Within G0W0 from r2SCAN, with spin-orbit coupling where it matters, at 300 K, half-Heusler ZrNiSn (space group F-43m) is found to have a density-of-states mass of the holes by G0W0 of 3.41 mₑ. strontium trisulfide (space group P-421m) was studied in DFT (r2SCAN), where its calculated band gap equals 1.87 eV. Within GFN1-xTB (tight binding), MoW3S5Se3 (space group P3m1) (uniaxial [11-20] strain of +1.6%) (remark: doubtful: it relaxed to a cell whose proportions differ from the given one's by over 8%; without LO-TO splitting) is found to have a top optical phonon of 420 cm⁻¹. Ru2Al3 intermetallic (space group I4/mmm) was studied in DFT (r2SCAN), where its mean on site force constant (Ru) equals 235 N/m and its mean on site force constant (Al) equals 161 N/m. A chemically disordered alloy of ZrSe1.939O0.061 (space group P-3m1) was studied in hybrid DFT (HSE06) (remark: The cell didn't keep the structure that is given, since its atoms moved up to 0.9 Å from their sites, so its values are those of a distorted form), where its calculated band gap with spin-orbit coupling equals 0.92 eV and its least direct gap at the points calculated equals 2.17 eV. Within DFT (r2SCAN), CsLiGd2O4 (space group Cmcm) is found to have a bulk over shear modulus of 1.93, a longitudinal sound speed of 4.80 km/s, a transverse sound speed of 2.66 km/s, a mean sound speed of 2.96 km/s, a Debye temperature of 351 K and a minimum lattice thermal conductivity of 0.89 W/(m K). Within DFT (r2SCAN), C15b-type InCu4Yb is found to have a permittivity at 633 nm (ε1) of 12 and a permittivity at 633 nm (ε2) of 36. Within PET-MAD-S 1.6 (machine-learned potential), ZrTiCo2Cu2In2 (space group P-4m2) (+0.8% biaxial strain in the (110) plane) is found to have a lowest optical phonon at the zone centre (negative if imaginary) of 51.13 cm⁻¹. Within r2SCAN+rVV10, C4H12BKO12Sr (space group P1) is found to have a quadrupole coupling size (Sr) of 32.6 MHz, a highest NQR line (Sr) of 5.39 MHz, a field gradient Vzz (B) of 0.64 ×10²¹ V/m², a field gradient's asymmetry (B) of 0.30, a quadrupole coupling size (B) of 0.627 MHz and a highest NQR line (B) of 0.318 MHz. Within hybrid DFT (HSE06), MnZn2TeO6 (space group C2/c) is found to have a calculated band gap of 1.88 eV. Within hybrid DFT (HSE06), HgCd4Se5 (mercury cadmium selenide) (space group P3m1) is found to have a calculated band gap of 0.94 eV. Zn2Mn4CN (space group P-3m1) was studied in DFT (r2SCAN), where its field gradient Vzz (N) equals 1.33 ×10²¹ V/m², its field gradient's asymmetry (N) equals 0.25, its quadrupole coupling size (N) equals 0.657 MHz and its highest NQR line (N) equals 0.533 MHz. Within HISS, the (11-20) facet of Sc3HfPd4 intermetallic (space group R-3m) (11.6 Å thick) (remark: doubtful: it includes the strain energy of another functional's geometry) is found to have a surface energy of 1.35 J/m². Within DFT (r2SCAN), Mg6Pt5 intermetallic (space group Cmmm) (remark: elastically unstable) is found to have an elastic constant (C44) of 56.8 GPa, an elastic constant (C55) of 56.6 GPa and an elastic constant (C66) of -11.6 GPa. Within DFT (r2SCAN), SrNi2Pt (space group R-3m) is found to have a colour CIELAB (L*) of 76, a colour CIELAB (a*) of 3, a colour CIELAB (b*) of -2 and a colour CIELAB (C*) of 4. NbCu intermetallic (space group Cmcm) was studied in DFT (r2SCAN), where its elastic constant (C44) equals 73.5 GPa, its elastic constant (C55) equals 60.6 GPa and its elastic constant (C66) equals 16.5 GPa. PdTiS2 (palladium titanium sulfide) (space group R-3m) was studied in DFT (r2SCAN), where its shear modulus equals 29.8 GPa, its Young's modulus equals 80.7 GPa, its Poisson ratio equals 0.35, its density equals 4.95 g/cm³, its hydrostatic bulk modulus equals 77.7 GPa and its universal anisotropy index equals 4.5. Within DFT (r2SCAN), LaNiCuGa2 intermetallic (space group P4/nmm) is found to have a unscreened plasma energy of free electrons of 4.41 eV, a least unscreened plasma energy over polarisations of 3.37 eV, a lowest plasmon of 13.35 eV, a plasmonic quality −ε1/ε2 at 633 nm of 0.40, a sunlight absorbed by an opaque piece of 37 % and a daylight through a 10 nm film of 32 %. FrCe2Br8 (francium cerium bromide) (space group P-1) was studied in r2SCAN+U, where its field gradient Vzz (Fr) equals 11.8 ×10²¹ V/m² and its field gradient's asymmetry (Fr) equals 0.58. Ti3VN4 (titanium vanadium nitride) (space group Cmmm) (-2.25% biaxial (001) strain at constant perpendicular cell length) was studied in DFT (r2SCAN), where its mean distance to the nearest neighbour equals 2.056 Å, its shortest distance from Ti to its first shell of neighbours equals 2.057 Å and its longest distance from Ti to its first shell of neighbours equals 2.085 Å. Within DFT (r2SCAN), Ti2Sn3O10 (titanium tin oxide) (space group Cmm2) is found to have an energy of formation of -2.42 eV per atom. HfPdCuAl intermetallic (space group P-6m2) was studied in DFT (r2SCAN), where its field gradient Vzz (Pd) equals -4.61 ×10²¹ V/m², its field gradient's asymmetry (Pd) equals 0.00, its quadrupole coupling size (Pd) equals 73.6 MHz, its highest NQR line (Pd) equals 22.1 MHz, its field gradient Vzz (Cu) equals 0.58 ×10²¹ V/m² and its field gradient's asymmetry (Cu) equals 0.00. HoPdSn (space group P-62m) was studied in DFT (r2SCAN), where its electrons per atom (filled shells, Sn 5p) equals 2.9 and its band centre from the Fermi level (filled shells, Sn 5p) equals -2.89 eV. Within r2SCAN+rVV10, CrSm8Te13Cl (space group Cmc21) is found to have an electrons per atom (filled shells, Sm 5d) of 2.0, an electrons per atom (filled shells, Cr 3d) of 4.8, a band centre from the Fermi level (filled shells, Cr 3d) of -2.17 eV, an electrons per atom (filled shells, Te 5s) of 1.7, a band centre from the Fermi level (filled shells, Te 5s) of -11.03 eV and an electrons per atom (filled shells, Te 5p) of 4.5. Within r2SCAN+U+rVV10, MgCoO2H2Cl2 (space group P3m1) is found to have an energy above hull of 30 meV/atom and a density of 3.13 g/cm³. Electrons in Dy2B4C (space group Immm) was studied in r2SCAN + spin-orbit coupling (remark: The undoped crystal's own electrons and holes change the coefficient by 10 μV/K or more up to 10²¹ per cm³ at 300 K, up to 10²¹ at 600 K and up to 10²¹ at 900 K, and the second set's often at heavier doping and lower temperature too. Those values hang on the overlap, and on giving electrons and holes the same relaxation time. r2SCAN can close a real gap), where its highest power factor over relaxation time (300 K) equals 0.66 ×10¹⁰ W/(m K² s), its highest power factor over relaxation time (600 K) equals 1.9 ×10¹⁰ W/(m K² s) and its highest power factor over relaxation time (900 K) equals 3.0 ×10¹⁰ W/(m K² s). Within DFT (r2SCAN), ErMn2Si2 (erbium manganese silicide) (space group I4/mmm) is found to have a bulk modulus of 133 GPa. Ca3Pd8Au (space group R3m) was studied in DFT (r2SCAN), where its states at Fermi level with spin-orbit coupling equals 0.60 per eV per atom. Rb3AlH6 (rubidium aluminum hydride) (space group Fm-3m) was studied in r2SCAN shifted to the HSE06 gap, where its onset of direct absorption at 10 per μm equals 4.99 eV, its direct absorption at 589 nm equals 0.00 per μm and its efficiency of an ideal solar cell 0.5 μm thick by direct absorption equals 0.0 %. CrMnIrSi (space group F-43m) was studied in DFT (r2SCAN), where its states at the Fermi level equals 0.35 per eV per atom. Within DFT (r2SCAN), half-Heusler NiTiGe (space group F-43m) (calculated at 300 K) is found to have a frequency below which heat is carried (50%) of 108 cm-1 and a frequency below which heat is carried (90%) of 210 cm-1. Within DFT (r2SCAN), BiCa4Se2I (space group I4/mmm) is found to have a mean electron mass of 0.34 electron masses.